Simulation summary

trigonal In2 O6 Te1 in No. 150, (10$\bar{1}$0) facet, terminated by 2 O over O | r2SCAN | position of filled surface states above the valence band edge 1.07 eV | direction-averaged surface stress (tensile positive) 1.4 N/m
(001)-oriented natrochalcite-type Co$_{2}$H$_{3}$Mo$_{2}$NaO$_{10}$ surface, O termination above a half-occupied layer of Na and Mo | r²SCAN+U | position of filled surface states above the valence band edge 0.23 eV | direction-averaged surface stress (tensile positive) -0.5 N/m
orthorhombic CrLaO3 (001) surface, terminated by 2 O, with O beneath | r²SCAN+U | position of filled surface states above the valence band edge 0.12 eV | onset of empty surface states below the bulk CB edge 0.68 eV | direction-averaged surface stress (tensile positive) 1.0 N/m
orthorhombic Bi1 Ir1 O8 Sc2 in No. 65, (100) facet, terminated by O over O | r2SCAN | position of filled surface states above the valence band edge 0.14 eV | onset of empty surface states below the bulk CB edge 0.47 eV | direction-averaged surface stress (tensile positive) -0.6 N/m